Calculations on AuNCO [Pm] with evGW0@r2SCAN yield a computed band gap of 1.4 eV.
Calculations on the Sc-Cu-Ga compound Sc2CuGa2 [C2/m, no. 12] with r2SCAN meta-GGA yield a mean Bader charge (Sc) of 1.53 e, a mean Bader charge (Cu) of -0.85 e and a mean Bader charge (Ga) of -1.11 e.
With r2SCAN meta-GGA, we obtain for YRuSn3 [I4mm] a mean interband ε2 from 800 to 2500 nm of 27.
Calculations on amorphous B60N33H7 at 2.142 g/cm³ with r2SCAN meta-GGA (remark: a learned potential made the glass) yield a static dielectric constant of 6.948.
With r2SCAN meta-GGA, we obtain for ordered Cd0.75Zn0.25Se [P-43m, no. 215] a band edge's slope at 300 K (valence edge at a fixed lattice) of 0.17 meV/K, a band edge's zero point shift (valence edge at a fixed lattice) of 33 meV and a band edge's shift at 300 K (valence edge at a fixed lattice) of 70 meV.
With r2SCAN meta-GGA, we obtain for the Mg-Ir-Zn-Sn compound MgIr4Zn2Sn [P4/mmm, no. 123] a unscreened plasma energy of free electrons of 6.56 eV, a lowest plasmon of 18.95 eV, a sunlight absorbed by an opaque piece of 41 %, a daylight through a 10 nm film of 29 %, a width of hyperbolic range of 0.00 eV and a mean interband ε2 from 800 to 2500 nm of 12.
Calculations on Ge3Sc2SeTe5 [R3m] with r2SCAN+rVV10 yield an energy of formation of -0.7 eV/atom.
Calculations on V2MnAg2SrO8 [C2/c, no. 15] with r2SCAN+U yield an electrons per atom (filled shells, O 2p) of 4.9 and a band centre from the valence band top (filled shells, O 2p) of -3.76 eV.
Calculations on the Ti-Fe-Ir-Zn compound TiFeIr4Zn2 [P4/mmm, no. 123] with r2SCAN meta-GGA yield a resistivity times mean free path along worst axis of 24.5 ×10⁻¹⁶ Ω m² and a spin polarisation of current of 51 %.
With r2SCAN+rVV10, we obtain for Rb2CdZn5O7 [Pmn21] a net moment of 0.0 μB/atom.
With r2SCAN meta-GGA, we obtain for LuTa3O9 [Pnma] a rms displacement at 298 K (O, a) of 0.071 Å, a rms displacement at 298 K (O, b) of 0.077 Å and a rms displacement at 298 K (O, c) of 0.073 Å.
With r2SCAN meta-GGA, we obtain for CaTi2O5 (calcium titanium oxide) [Pmmn, no. 59] a rms displacement along one axis at 0 K (Ca) of 0.050 Å, a rms displacement along one axis at 0 K (Ti) of 0.039 Å and a rms displacement along one axis at 0 K (O) of 0.058 Å.
Calculations on Fe3PtN (iron platinum nitride) [Pm-3m, no. 221] with r2SCAN meta-GGA yield a field gradient Vzz (Fe) of -3.98 ×10²¹ V/m², a field gradient's asymmetry (Fe) of 0.00, a field gradient Vzz (Pt) of 0.00 ×10²¹ V/m² and a field gradient Vzz (N) of 0.00 ×10²¹ V/m².
Calculations on ordered CuSe1.5S0.5 [Pm, no. 6] with r2SCAN meta-GGA yield a shear modulus of 28.4 GPa, a Young's modulus of 75.6 GPa, a Poisson ratio of 0.33, a density of 5.84 g/cm³, a hydrostatic bulk modulus of 74.0 GPa and a universal anisotropy index of 0.78.
Calculations on Hf2CS MAX phase with r2SCAN meta-GGA yield a field gradient Vzz (S) of 3.21 ×10²¹ V/m², a field gradient's asymmetry (S) of 0.00, a quadrupole coupling size (S) of 5.39 MHz and a highest NQR line (S) of 2.70 MHz.
With r2SCAN meta-GGA, we obtain for Ag5F7 [P-1] (remark: has imaginary modes; without LO-TO splitting) a top optical phonon of 386 cm-1.
Calculations on K7Na8MoC16 (potassium sodium molybdenum carbide) [Pm, no. 6] with r2SCAN meta-GGA yield a volume of 19 Å³/atom.
Calculations on Na2CdGeO4 [I-4] with r2SCAN meta-GGA yield a bulk modulus of 71 GPa.
Calculations on amorphous SiO2–Li2O–Y2O3 (71 mol% SiO2, 21.3 mol% Li2O, 7.7 mol% Y2O3) with r2SCAN with HSE06's shift (remark: a learned potential made the glass) yield a computed Tauc gap of 6.72 eV and a refractive index at 633 nm of 1.583.
Calculations on Cu2PbS3 (copper lead sulfide) [Cc, no. 9] with DFT (PBEsol) yield a volume of 21 Å³/atom.
Calculations on CrTiF6 (chromium titanium fluoride) [P-1, no. 2] with r2SCAN+U yield an electron mass (at 43° from c) of 1.1 m_e and an electron mass (at 5° from the normal to the bc plane) of 2.5 m_e.
With r2SCAN meta-GGA, we obtain for Ni13Ga2 [P-1] a mean Bader basin volume (Ni) of 10.8 Å³ and a mean Bader basin volume (Ga) of 11.0 Å³.
With r2SCAN and r2SCAN+rVV10, we obtain for Cd4Te3Se [Pmm2] a highest polar longitudinal frequency of 188 cm-1.
With TASK, we obtain for LiNa2SbSe4 [I-4, no. 82] (lattice fixed to that of Na2LiPSe4) a computed smallest direct gap of 2.107 eV.
With r2SCAN+rVV10, we obtain for Rh(001) on ThO2(110) (fluorite structure) (remark: this method failed a lab check: a work of adhesion's change between two substrates) a work of separation of 1.78 J/m², a work of adhesion (at most twice the metal's surface energy) of 1.78 J/m² and a contact angle of 115 degrees.
With r2SCAN+rVV10, we obtain for K3Dy2HoS6 (potassium dysprosium holmium sulfide) [C2/m, no. 12] a mean Bader charge (K) of 0.80 e, a mean Bader charge (Dy) of 1.97 e, a mean Bader charge (Ho) of 1.97 e and a mean Bader charge (S) of -1.39 e.
With HSE06 hybrid DFT, we obtain for AuSe2 (gold selenide) [P21/c, no. 14] a computed band gap of 0.5 eV.
With r2SCAN meta-GGA, we obtain for the Cu-Zn-Ga compound Cu7Zn4Ga [P-1, no. 2] a volume of 12 Å³/atom.
With HSE06 + SOC, we obtain for holes in WO3 [Pbcm] a Seebeck coefficient at 300 K (doping 1e+18 per cm³) of 700 μV/K, a Seebeck coefficient at 300 K (doping 1e+19 per cm³) of 502 μV/K, a Seebeck coefficient at 300 K (doping 1e+20 per cm³) of 306 μV/K and a Seebeck coefficient at 300 K (doping 1e+21 per cm³) of 125 μV/K.
Calculations on ordered Ga0.5Al0.5P0.25As0.75 [P3m1, no. 156] (uniaxially strained by +2% along [0001]) with HSE06 hybrid DFT yield a computed band gap of 1.7 eV.
Calculations on Sr2MgAu4Al3 [P-4m2] with PBEsol + SOC yield a superconducting temperature at other mu star (0.10) of 1.7 K and a superconducting temperature at other mu star (0.16) of 0.73 K.
With r2SCAN+rVV10, we obtain for a monoclinic V2Se9(110)/cubic ZnSe(110) junction a work of separation of 0.291 J/m², a shortest distance across of 2.44 Å and an interface dipole of -0.412 eV.